Simulation summary

Fr5AgO2Te in P4/mmm was studied in r2SCAN+rVV10 shifted to the HSE06 gap, where its theoretical onset above band gap equals 1.05 eV, its onset of direct absorption at 10 per μm equals 3.27 eV, its direct absorption at 589 nm equals 0.016 per μm and its efficiency of an ideal solar cell 0.5 μm thick by direct absorption equals 5.0 %.
Within r2SCAN shifted to the HSE06 gap, Na2BiPuO6 in R3 is found to have a theoretical onset above band gap of 0.05 eV, an onset of direct absorption at 10 per μm of 2.15 eV, a direct absorption at 589 nm of 7.3 per μm and an efficiency of an ideal solar cell 0.5 μm thick by direct absorption of 25.4 %.
UH4I5 in I4 was studied in r2SCAN+rVV10 shifted to the HSE06 gap, where its theoretical onset above band gap equals 0.06 eV, its onset of direct absorption at 10 per μm equals 2.17 eV, its direct absorption at 589 nm equals 5.2 per μm and its efficiency of an ideal solar cell 0.5 μm thick by direct absorption equals 28.1 %.
Sr3Ga2As4 in C2/c was studied in r2SCAN+rVV10 shifted to the HSE06 gap, where its theoretical onset above band gap equals 0.54 eV, its onset of direct absorption at 10 per μm equals 2.36 eV, its direct absorption at 589 nm equals 2.9 per μm and its efficiency of an ideal solar cell 0.5 μm thick by direct absorption equals 21.7 %.
Within r2SCAN shifted to the HSE06 gap, Cs2TeF7 in C2/c is found to have a theoretical onset above band gap of 0.12 eV, an onset of direct absorption at 10 per μm of 1.70 eV, a direct absorption at 589 nm of 0.00 per μm and an efficiency of an ideal solar cell 0.5 μm thick by direct absorption of 2.8 %.
Ag2MgGeTe4 in I-42m was studied in r2SCAN+rVV10 shifted to the HSE06 gap, where its theoretical onset above band gap equals 0.04 eV, its onset of direct absorption at 10 per μm equals 1.51 eV, its direct absorption at 589 nm equals 22 per μm and its efficiency of an ideal solar cell 0.5 μm thick by direct absorption equals 24.9 %.
Within r2SCAN shifted to the HSE06 gap + SOC, BiTe2 in C2/m is found to have a theoretical onset above band gap of 0.14 eV, an onset of direct absorption at 10 per μm of 0.88 eV, a direct absorption at 589 nm of 61 per μm and an efficiency of an ideal solar cell 0.5 μm thick by direct absorption of 2.1 %.
BaBiTe2F in P4/nmm was studied in r2SCAN shifted to the HSE06 gap + SOC, where its theoretical onset above band gap equals 0.23 eV, its direct absorption at 589 nm equals 46 per μm and its efficiency of an ideal solar cell 0.5 μm thick by direct absorption equals 6.6 %.